First-principles data

Within PBEsol, MnPt4Cd3 (Pmmm) (remark: another spin order may be lower) is found to have a net moment of 4.55 μB/formula unit. Within HSE06, Cs<sub>2</sub>MgH<sub>2</sub>F<sub>2</sub> (No. 139) is found to have a net moment of 0.00 μB/formula unit. Heusler Cu<sub>2</sub>MnSn was studied in r2SCAN, where its net moment equals 4.14 μB/formula unit. CsZr<sub>12</sub>Si<sub>12</sub>Te<sub>7</sub>Se<sub>5</sub>I (No. 38) was studied in r2SCAN, where its net moment equals 0.00 μB/formula unit. Within r2SCAN, Sr<sub>2</sub>FeCuO<sub>4</sub> (No. 12) is found to have a net moment of 0.00 μB/formula unit. Within PBE+U, K2MnO3 (Cmcm) is found to have a net moment of 0.00 μB/formula unit. calcium metaborate(II) was studied in r2SCAN, where its net moment equals 0.00 μB/formula unit. CeCl2F2 (I4/mmm) was studied in r2SCAN+rVV10, where its net moment equals 0.00 μB/formula unit. HfSn<sub>2</sub> (No. 63) was studied in r2SCAN, where its net moment equals 0.00 μB/formula unit. Within AM05, CrWCN (No. 160) (remark: another spin order may be lower) is found to have a net moment of 1.01 μB/formula unit. Al2CO (R-3m) was studied in r2SCAN, where its net moment equals 0.00 μB/formula unit. Within PBE, NiAs-type CrSb (P63/mmc) (remark: other calculations of this phase find no net moment) is found to have a net moment of 3.00 μB/formula unit. Within PBE+U, Fe2OF4 (P2/m) is found to have a net moment of 0.00 μB/formula unit. Within r2SCAN, BaCa2RuFe2O9 (P3m1) (remark: another spin order may be lower) is found to have a net moment of 11.38 μB/formula unit. Within r2SCAN, RbAuH<sub>2</sub> (No. 166) is found to have a net moment of 0.00 μB/formula unit. GeP (germanium phosphide) (No. 225) was studied in r2SCAN, where its net moment equals 0.00 μB/formula unit. Within LDA, Fe<sub>2</sub>Pt<sub>2</sub>Ga (No. 12) (remark: another spin order may be lower) is found to have a net moment of 5.31 μB/formula unit. Within r2SCAN, Cu<sub>8</sub>GeS<sub>6</sub> (No. 31) is found to have a net moment of 0.00 μB/formula unit. Rb2PaBr4Cl2 (C2/m) was studied in r2SCAN+rVV10, where its net moment equals 1.00 μB/formula unit. Within PBE+U, Eu<sub>2</sub>NbC<sub>2</sub> (No. 136) (remark: another spin order may be lower) is found to have a net moment of 14.89 μB/formula unit. Within PBEsol, Sc2CrC3 (P63/mmc) (remark: the magnetic order is undecided) is found to have a net moment of 0.00 μB/formula unit. FeB-type lanthanum monosilicide was studied in r2SCAN, where its net moment equals 0.00 μB/formula unit. Sr<sub>2</sub>ZnPtO<sub>6</sub> (No. 12) was studied in r2SCAN, where its net moment equals 2.0 μB/formula unit. Ca<sub>4</sub>VO<sub>5</sub> (No. 166) was studied in r2SCAN, where its net moment equals 0.00 μB/formula unit. rock-salt magnesium sulphide was studied in r2SCAN+rVV10, where its net moment equals 0.00 μB/formula unit. Within r2SCAN, Mg15Co (P-6m2) is found to have a net moment of 1.57 μB/formula unit. Within r2SCAN+rVV10, MoVP<sub>2</sub>F<sub>2</sub> (No. 187) (remark: another spin order may be lower) is found to have a net moment of 0.66 μB/formula unit. CsRu<sub>2</sub>Se<sub>2</sub> (No. 139) was studied in PBE, where its net moment equals 0.00 μB/formula unit. FeMgO2 (C2/m) was studied in PBE (remark: not the ground state), where its net moment equals 0.00 μB/formula unit. CaV<sub>5</sub>O<sub>7</sub> (No. 4) was studied in r2SCAN+U, where its net moment equals 0.00 μB/formula unit. CoRh6Pt (P4/mmm) was studied in HSE06, where its net moment equals 0.00 μB/formula unit. MnFeGe<sub>2</sub> (No. 38) was studied in r2SCAN (remark: the magnetic order is undecided), where its net moment equals 5.23 μB/formula unit.